crystal  symmetry  method  result
ZrMo  P4/nmm  DFT (r2SCAN)  unscreened Drude plasma energy 5.23 eV; lowest principal unscreened plasma frequency 4.40 eV; lowest plasmon frequency 12.64 eV; solar absorptance of an opaque sample 36 %; daylight transmittance of a 10 nm film 15 %; hyperbolic bandwidth 0.00 eV
rhombohedral Ba4N2F  R-3m, no. 166  r²SCAN+rVV10  unscreened Drude plasma energy 1.72 eV; lowest principal unscreened plasma frequency 0.64 eV; lowest plasmon frequency 0.94 eV; spectral width of the transmission window above the plasmon 0.72 eV; solar absorptance of an opaque sample 77 %; daylight transmittance of a 10 nm film 61 %
hexagonal Ti3ZnN  P63/mmc, no. 194  DFT (r2SCAN)  unscreened Drude plasma energy 2.63 eV; lowest principal unscreened plasma frequency 2.19 eV; lowest plasmon frequency 14.43 eV; solar absorptance of an opaque sample 45 %; daylight transmittance of a 10 nm film 18 %; hyperbolic bandwidth 0.00 eV
tetragonal PtInSi  P4/nmm, no. 129  DFT (r2SCAN)  unscreened Drude plasma energy 6.41 eV; lowest principal unscreened plasma frequency 5.25 eV; lowest plasmon frequency 16.05 eV; LSPR quality factor −ε′/ε″ (λ = 633 nm) 0.37; solar absorptance of an opaque sample 35 %; daylight transmittance of a 10 nm film 38 %
orthorhombic Ca3Si4  Immm, no. 71  DFT (r2SCAN)  unscreened Drude plasma energy 3.53 eV; lowest principal unscreened plasma frequency 2.76 eV; lowest plasmon frequency 13.62 eV; solar absorptance of an opaque sample 56 %; daylight transmittance of a 10 nm film 55 %; hyperbolic bandwidth 0.00 eV
orthorhombic Mg5RhPd6  Immm, no. 71  DFT (r2SCAN)  unscreened Drude plasma energy 3.90 eV; lowest principal unscreened plasma frequency 3.50 eV; LSPR quality factor −ε′/ε″ (λ = 633 nm) 0.53; solar absorptance of an opaque sample 34 %; daylight transmittance of a 10 nm film 25 %; hyperbolic bandwidth 0.00 eV
monoclinic Ga5Al  P21/m, no. 11  DFT (r2SCAN)  unscreened Drude plasma energy 9.20 eV; lowest principal unscreened plasma frequency 8.38 eV; lowest plasmon frequency 13.94 eV; LSPR quality factor −ε′/ε″ (λ = 633 nm) 0.63; solar absorptance of an opaque sample 16 %; daylight transmittance of a 10 nm film 6 %
tetragonal La2Pd5Zn  I4mm, no. 107  DFT (r2SCAN)  unscreened Drude plasma energy 2.60 eV; lowest plasmon frequency 11.22 eV; LSPR quality factor −ε′/ε″ (λ = 633 nm) 0.05; solar absorptance of an opaque sample 47 %; daylight transmittance of a 10 nm film 33 %; hyperbolic bandwidth 0.00 eV
Sr2CoHfO6  P4/mmm  r²SCAN+U  unscreened Drude plasma energy 2.09 eV; lowest principal unscreened plasma frequency 1.52 eV; lowest plasmon frequency 1.09 eV; spectral width of the transmission window above the plasmon 0.00 eV; solar absorptance of an opaque sample 76 %; daylight transmittance of a 10 nm film 58 %
Hf2Co3Zn  R-3m  DFT (r2SCAN)  unscreened Drude plasma energy 3.66 eV; lowest principal unscreened plasma frequency 3.51 eV; lowest plasmon frequency 15.67 eV; LSPR quality factor −ε′/ε″ (λ = 633 nm) 0.06; solar absorptance of an opaque sample 39 %; daylight transmittance of a 10 nm film 19 %
orthorhombic Mg5Ir3  Cmmm, no. 65  DFT (r2SCAN)  unscreened Drude plasma energy 4.53 eV; lowest principal unscreened plasma frequency 3.19 eV; lowest plasmon frequency 14.79 eV; LSPR quality factor −ε′/ε″ (λ = 633 nm) 0.53; solar absorptance of an opaque sample 34 %; daylight transmittance of a 10 nm film 25 %
rhombohedral Ca3Y3MgS8  R-3m, no. 166  DFT (r2SCAN)  unscreened Drude plasma energy 2.59 eV; lowest principal unscreened plasma frequency 2.52 eV; lowest plasmon frequency 1.12 eV; spectral width of the transmission window above the plasmon 2.32 eV; solar absorptance of an opaque sample 77 %; daylight transmittance of a 10 nm film 94 %
orthorhombic Mg2Pd8As  Immm, no. 71  DFT (r2SCAN)  unscreened Drude plasma energy 4.26 eV; lowest principal unscreened plasma frequency 3.97 eV; LSPR quality factor −ε′/ε″ (λ = 633 nm) 0.37; solar absorptance of an opaque sample 37 %; daylight transmittance of a 10 nm film 27 %; hyperbolic bandwidth 0.00 eV
tetragonal Ta3Mo  P4/nmm, no. 129  DFT (r2SCAN)  unscreened Drude plasma energy 6.96 eV; lowest principal unscreened plasma frequency 5.59 eV; lowest plasmon frequency 14.45 eV; solar absorptance of an opaque sample 35 %; daylight transmittance of a 10 nm film 23 %; hyperbolic bandwidth 0.00 eV
trigonal Y2PdGa6  P-3m1, no. 164  DFT (r2SCAN)  unscreened Drude plasma energy 4.27 eV; lowest principal unscreened plasma frequency 3.86 eV; lowest plasmon frequency 14.28 eV; LSPR quality factor −ε′/ε″ (λ = 633 nm) 0.23; solar absorptance of an opaque sample 36 %; daylight transmittance of a 10 nm film 20 %
BaLa4In5  P4/mmm  DFT (r2SCAN)  unscreened Drude plasma energy 3.15 eV; lowest principal unscreened plasma frequency 2.53 eV; lowest plasmon frequency 9.95 eV; LSPR quality factor −ε′/ε″ (λ = 633 nm) 0.20; solar absorptance of an opaque sample 40 %; daylight transmittance of a 10 nm film 23 %